Simulation summary

ordered GaAs₀.₄Sb₀.₆(100) surface [I4̄m2, tetragonal], 8.4 Å thick layer
functional: HSE06 hybrid DFT
mean NN distance: 2.544 angstrom
geometric slab thickness excluding atomic radii: 7.274 angstrom
closest atom–atom distance: 2.431 angstrom

2H-LiNbS2 [P63/mmc], at 300 K
functional: r2SCAN meta-GGA
κph: 14 W/(m K)
isotopically pure lattice thermal conductivity: 14 W/(m K)
phonon thermal conductivity for a grain size of 100 nm: 9.5 W/(m K)
lattice thermal diffusivity: 6.1 mm²/s
CV: 2.25 MJ/(m³ K)
heat-capacity-weighted anharmonic phonon linewidth as a percentage of frequency: 1.4

SrHfZn4 [P6/mmm]
functional: r2SCAN meta-GGA
average interband ε₂ between 800 and 2500 nm: 19

ordered BaMnNiSb₀.₅As₁.₅ [C2, monoclinic]
functional: vdW-DF-cx
remark: doubtful: it includes the strain energy of another functional's geometry
BaMnNiAs₂–BaMnNiSb₂ mixing energy (I4̄m2 endmembers as reference): 12.61 meV/atom

C₇H₁₈N₂O₆ [P2₁, monoclinic]
functional: r2SCAN+rVV10
energy above hull (E_hull): 115 meV/atom
cohesion energy: 4.28 eV/atom
ρ: 1.39 g/cc

BeMgH₄ [Pnma, orthorhombic]
functional: r2SCAN meta-GGA
remark: the crystal is unstable
energy cost of H₂ loss: 0.12 eV per molecule

BaBe₂P₂O₈ [P3̄m1, trigonal]
functional: r2SCAN meta-GGA
shortest P–O bond length: 1.50 angstrom
shortest Be–O bond length: 1.56 angstrom
shortest Ba–O bond length: 2.98 angstrom

Mn₄TaSc [R3m, rhombohedral]
functional: r2SCAN meta-GGA
ρ: 8.30 g/cc

P4ON6 [Pnnm]
functional: r2SCAN meta-GGA
electron polaron coupling constant α: 1.55
electron polaron binding energy: 178 meV
electron effective mass including polaronic renormalisation: 0.92 mₑ
⟨ħω_LO⟩: 113 meV

Hf₂Sc₂CN₃ [R3̄m, rhombohedral]
functional: r2SCAN meta-GGA
G: 187 GPa
E-modulus: 442 GPa

NaLiSi2O5·2H2O [C2/c]
functional: r2SCAN meta-GGA
Na RMS displacement per axis at 298 K: 0.132 angstrom
Li RMS displacement per axis at 298 K: 0.110 angstrom
H RMS displacement per axis at 298 K: 0.177 angstrom
Si RMS displacement per axis at 298 K: 0.075 angstrom
O RMS displacement per axis at 298 K: 0.111 angstrom

ordered In₀.₁₂₅Ga₀.₃₇₅Al₀.₅N [R3m, rhombohedral]
functional: DFT (PBEsol)
calculated VBM–CBM gap: 1.2 eV